Computed values

r2SCAN meta-GGA predicts that tetragonal titanium ruthenium oxide TiRuO4 (space group P4/mmm) has a volume of the unit cell (Z = 1) of 55.38 Å³.

DFT (PBEsol) gives tetragonal strontium beryllium arsenide SrBe2As2 (space group I4/mmm) a conventional cell volume of 180.3 Å³ and a number of atoms in the cell of 10.

DFT-LDA predicts that Co5Ag2Cu (space group P3m1) has a cell volume of 94.66 Å³ and a number of atoms in the cell of 8.

HSE06 hybrid DFT predicts that triclinic Cd4Zn2Se2TeS3 (space group P1) has a unit-cell volume of 312.6 Å³ and a number of formula units Z of 1.